DFT results

alpha-ZnP2 in P43212
functional: r2SCAN
F_vib(50 K): 49 meV per atom
F_vib(100 K): 47 meV per atom
F_vib(200 K): 35 meV per atom
F_vib(298 K): 13 meV per atom
F_vib(600 K): -91 meV per atom
F_vib(1000 K): -287 meV per atom

tetragonal Mn2Y3N6 in I4/mmm
functional: r2SCAN
λ at the reflectance dip: 670 nm
dip reflectance: 28 %

tetragonal Al2SnB2O6F2 in I4_1/amd, antimony on the tin site (SbSn)
functional: r2SCAN with HSE06 band edges
remark: further charges may be stable
number of unpaired electrons (q = +1): 0.00
number of unpaired electrons (q = 0): 1
number of unpaired electrons (q = -1): 2
number of unpaired electrons (q = -2): 1
number of unpaired electrons (q = -3): 0.00

CeO2(111)/Bi2GeTe4(0001)
functional: r2SCAN+rVV10 with HSE06 band edges
VBM of CeO2 relative to Bi2GeTe4: -2.18 eV

trigonal BaSnAs2O8 in P-3
functional: r2SCAN shifted to the HSE06 gap
direct absorption onset at α = 1 μm⁻¹: 5.60 eV
calculated absorption threshold measured from the band-gap energy: 0.82 eV
direct absorption onset at α = 10 μm⁻¹: 6.07 eV
direct contribution to the absorption coefficient at 589 nm: 0.00 per μm
theoretical maximum power conversion efficiency of a 0.5 μm thick solar cell from direct absorption: 0.0 %

cubic Co10MnB3 in Fm-3m
functional: r2SCAN
manganese site moment: 3.41 Bohr magnetons
boron site moment: -0.12 Bohr magnetons

tetragonal Ba3O2 in P4/nmm
functional: r2SCAN+rVV10
formation energy per atom: -2.20 eV atom⁻¹

hexagonal Rh6ScAs4 in P-6m2
functional: r2SCAN
unscreened Drude plasma frequency ħω_p: 2.53 eV
smallest principal Drude plasma energy ħω_p: 2.46 eV
lowest plasmon energy: 21.30 eV
opaque-surface solar absorptance α_sol: 49 %
light transmittance τ_v of a 10 nm layer: 21 %
hyperbolic window width: 0.00 eV

orthorhombic C15H8F2O in Pmn2_1
functional: r2SCAN+rVV10
average Bader volume of C: 10.6 Å^3
average Bader volume of H: 6.4 Å^3
average Bader volume of O: 20.1 Å^3
average Bader volume of F: 16.8 Å^3

MgRhSn4 in I4/mcm
functional: r2SCAN
atomic volume: 22.4 Å3/atom

BaSiO3 in I41/a
functional: HSE06
atomic volume: 13.9 Å3/atom

tetragonal Pt3RhBa2Ge4 in P-4m2
functional: r2SCAN
formation energy per atom: -0.79 eV atom⁻¹

trigonal BaCaS2O8 in P-3m1
functional: r2SCAN
ΔE_hull: 37 meV per atom
cohesive energy: 5.11 eV atom⁻¹
density: 3.21 g/cm3

orthorhombic NiY2Sb in Amm2, Sb-121 Moessbauer spectrometry
functional: r2SCAN
Sb IS vs. InSb: 2.00 mm/s
Mössbauer quadrupole coupling of antimony: 2.80 mm/s
zz component of the Sb electric-field-gradient tensor in its principal axis system: -6.39 ×10²¹ V/m²
electric field gradient asymmetry η at the antimony nucleus: 0.28

trigonal Tb2SiCl2 in P-3m1, phosphorus on the silicon site (PSi)
functional: HSE06
remark: 4f levels left out
charge-state transition level (+/0) referenced to the VBM: 0.19 eV
charge-state transition level (+/0) under the CBM: 0.00 eV

monoclinic GeSiON2 in P2_1, absolute temperature 300 K
functional: r2SCAN
cubic anharmonic force as a percentage of the harmonic force at classical thermal displacements: 12
% of heat-carrying phonon scattering from 4ph processes: 5
coherences' conductivity κ_C as a percentage of total lattice thermal conductivity: 0.00

tetragonal GaCuCaBaO3Se in P4/nmm, (001) slab
functional: HSE06, as a correction to r2SCAN+rVV10
surface ionization energy (HSE06): 1.93 eV
E_vac − E_CBM (HSE06, most stable face): -0.01 eV

tetragonal In4Ag2Y in P4/mmm
functional: HSE06
atomic volume: 23.5 Å3/atom

CaBiMn2O6 in Pmn21
functional: r2SCAN+U
magnitude of C_Q(Bi): 130 MHz
highest nuclear quadrupole resonance frequency of bismuth: 21.7 MHz
zz component of the Mn electric-field-gradient tensor in its principal axis system: 0.38 ×10²¹ V/m²
electric field gradient asymmetry η at the manganese nucleus: 0.62
magnitude of C_Q(Mn): 3.06 MHz
highest nuclear quadrupole resonance frequency of manganese: 0.863 MHz

monoclinic U3F12·H2O in Cm
functional: HSE06
max. abs. magnetic moment per U atom (within atomic spheres): 1.70 Bohr magnetons

Cs2CaCe2Se6 in C2/m
functional: r2SCAN+rVV10
ΔE_hull: 46 meV per atom
cohesive energy: 4.48 eV atom⁻¹
density: 4.48 g/cm3

monoclinic Ti2Zr2N3 in C2/m
functional: r2SCAN+rVV10+SOC
DOS near E_F (about ±0.2 eV): 0.460 states/eV per atom

Heusler AlTiCo2 in Fm-3m, (110) slab, terminated by AlTiCo2 over AlTiCo2
functional: r2SCAN
mean in-plane tensile surface stress: 1.9 N/m

Na2PtTeO6 in P-31c, at 600 K
functional: r2SCAN
median mean free path of heat carriers: 14 nm
median speed of heat-carrying phonons: 2.8 km s⁻¹
median lifetime of the phonons responsible for heat conduction: 4.4 ps